{"formula": "Mg₅Ir₄Sn", "sg": "C2/m, #12", "xc": "DFT-r2SCAN", "energy above the ground-state hull [meV/atom]": 87, "cohesive energy [eV atom⁻¹]": 4.37, "electronic DOS g(EF) [per eV per atom]": 0.35, "γ_band [mJ/(mol K²)]": 8.2, "density ρ [g cm⁻³]": 10.56, "formation energy with SOC [eV atom⁻¹]": -0.310}
{"formula": "La₃Y₁₃", "sg": "Amm2, #38", "xc": "DFT-r2SCAN", "energy above the ground-state hull [meV/atom]": 27, "cohesive energy [eV atom⁻¹]": 4.06, "electronic DOS g(EF) [per eV per atom]": 1.04, "γ_band [mJ/(mol K²)]": 39.2, "density ρ [g cm⁻³]": 4.72}
{"formula": "NbNi₃", "sg": "Fmmm, #69", "xc": "PET-OMAD-S (machine-learned potential)", "average linear thermal expansion coefficient at 300 K [×10⁻⁶ K⁻¹]": 10.70, "macroscopic Grüneisen parameter at 300 K": 2.101, "Cp (300 K) [J/(mol K)]": 94.52, "entropy (298.15 K) [J/(mol K)]": 113.92}
{"formula": "amorphous C₃₈Si₃₇H₂₅ (ρ = 1.793 g/cm³)", "xc": "r2SCAN+rVV10", "remark": "a learned potential made the glass", "lattice vibrational entropy at 300 K [k_B per atom]": 1.100, "ZPE [meV/atom]": 140}
{"formula": "Cd₂P₂Se₆", "sg": "R3̄, #148", "xc": "r2SCAN+rVV10", "isochoric molar heat capacity at 50 K [J/(mol K)]": 96, "isochoric molar heat capacity at 100 K [J/(mol K)]": 163, "isochoric molar heat capacity at 200 K [J/(mol K)]": 212, "isochoric molar heat capacity at 298 K [J/(mol K)]": 229, "isochoric molar heat capacity at 600 K [J/(mol K)]": 244, "isochoric molar heat capacity at 1000 K [J/(mol K)]": 247}
{"formula": "Zr3Co6Si2", "sg": "Im-3m", "xc": "DFT-r2SCAN", "energy above the ground-state hull [meV/atom]": 34, "cohesive energy [eV atom⁻¹]": 5.48, "electronic DOS g(EF) [per eV per atom]": 0.85, "γ_band [mJ/(mol K²)]": 22.1, "density ρ [g cm⁻³]": 7.60}
{"formula": "SrFeP2O7", "sg": "P21/c", "xc": "r2SCAN+U", "50 K vibrational entropy [J/(mol K)]": 13, "100 K vibrational entropy [J/(mol K)]": 52, "200 K vibrational entropy [J/(mol K)]": 131, "298 K vibrational entropy [J/(mol K)]": 196, "600 K vibrational entropy [J/(mol K)]": 345, "1000 K vibrational entropy [J/(mol K)]": 473}
{"formula": "La₈Zn₇C₈Bi", "sg": "Cm, #8", "xc": "r2SCAN, harmonic", "edge wavenumber ratio ν_high/ν_low for the first gap in the r2SCAN lattice vibration spectrum (1 in the absence of a gap)": 1.12, "vibrational zero-point energy at the r²SCAN level [meV/atom]": 46.0, "phonon entropy at 298 K calculated with r2SCAN [J/(mol K)]": 806}